Crystal, Symmetry, Theory, Result
PdIr2F9, P321, r2SCAN, centroid of the phonon DOS 282 cm-1; Debye temp. (from avg. phonon frequency) 540 K; largest phonon DOS gap 118 cm-1; E_ZPE 52.4 meV/atom; cv at 298 K 0.376 J/g·K
Sr₄CrTaO₈, No. 65, r2SCAN+U, Sr-projected ⟨ωph⟩ 137 cm-1; Cr-projected ⟨ωph⟩ 330 cm-1; Ta-projected ⟨ωph⟩ 192 cm-1; O-projected ⟨ωph⟩ 397 cm-1
V₅Se₄, No. 12, r2SCAN, V-projected ⟨ωph⟩ 212 cm-1; Se-projected ⟨ωph⟩ 159 cm-1
InZrF₅, No. 14, r2SCAN, In-projected ⟨ωph⟩ 52 cm-1; Zr-projected ⟨ωph⟩ 246 cm-1; F-projected ⟨ωph⟩ 283 cm-1
BaGeAs₂, No. 122, r2SCAN+rVV10, Ba-projected ⟨ωph⟩ 76 cm-1; Ge-projected ⟨ωph⟩ 179 cm-1; As-projected ⟨ωph⟩ 144 cm-1
Sr₂ScGaS₅, No. 36, r2SCAN, Sr-projected ⟨ωph⟩ 112 cm-1; Sc-projected ⟨ωph⟩ 209 cm-1; Ga-projected ⟨ωph⟩ 179 cm-1; S-projected ⟨ωph⟩ 230 cm-1
Cu15Si4, I-43d, r2SCAN, Cu-projected ⟨ωph⟩ 160 cm-1; Si-projected ⟨ωph⟩ 284 cm-1
Na₅NpO₆, No. 12, r2SCAN, Na-projected ⟨ωph⟩ 207 cm-1; Np-projected ⟨ωph⟩ 177 cm-1; O-projected ⟨ωph⟩ 378 cm-1